First-principles data

| Formula | Space group | Functional | Isochoric specific heat at 298 K [J/(g K)] |
|---|---|---|---|
| monoclinic V₃Si₂O₈ | Pc, #7 | r2SCAN+U | 0.641 |
| orthorhombic SrCaC₂O₆ | Pmc2₁, #26 | r2SCAN meta-GGA | 0.650 |
| CsB3H8 | Cmcm | r2SCAN meta-GGA | 0.693 |
| tetragonal Al₄BaSb₂O₁₂ | I4/m, #87 | r2SCAN meta-GGA | 0.477 |
| monoclinic CdCu₂GeSeS₃ | Cm, #8 | r2SCAN meta-GGA | 0.377 |
| orthorhombic Ce₂SiO₄Te | Pbcm, #57 | r2SCAN+U | 0.310 |
| rhombohedral Ge₂O₃ | R-3, #148 | r2SCAN+rVV10 | 0.476 |
| BaMoO3 | C2221 | r2SCAN+U | 0.363 |
| BaCuF4 | Cmc21 | r2SCAN meta-GGA | 0.481 |
| monoclinic TlRb₂CsCl₄ | P2/m, #10 | r2SCAN+rVV10 | 0.301 |
| orthorhombic HfMnSr₂Se₅ | Cmc2₁, #36 | r2SCAN+rVV10 | 0.269 |
| LaF3 | P-3c1 | r2SCAN meta-GGA | 0.452 |
| olivine cobalt orthosilicate | - | r2SCAN+U | 0.592 |
| rhombohedral MnCrTiP₃O₁₂ | R3c, #161 | r2SCAN+U | 0.663 |
| rhombohedral ZnLaAsO | R-3m, #166 | r2SCAN meta-GGA | 0.310 |
| monoclinic Ga₂InN₃ | Cc, #9 | r2SCAN meta-GGA | 0.368 |
| C16H14K2N6O5 | C2 | r2SCAN+rVV10 | 0.976 |
| tetragonal CuRb₅O₂Te | P4/mmm, #123 | r2SCAN+rVV10 | 0.323 |
| orthorhombic InSe₂O₅F | C222₁, #20 | r2SCAN meta-GGA | 0.469 |
| tetragonal HfP₂S₈ | P-4n2, #118 | r2SCAN+rVV10 | 0.466 |
| SrCrP2O7 | P21/c | r2SCAN+U | 0.580 |
| orthorhombic Y₃La₅O₁₂ | I2₁2₁2₁, #24 | r2SCAN meta-GGA | 0.367 |
| orthorhombic Al₂Sr₃P₄ | Pnnm, #58 | r2SCAN+rVV10 | 0.459 |
| trigonal PdCaTeO₆ | P-31c, #163 | r2SCAN meta-GGA | 0.441 |